{"compound": "Ca2ScSbO6", "space_group": "P4/mmm", "method": "PBEsol", "unit cell volume (10 atoms) [Å³]": 127.3}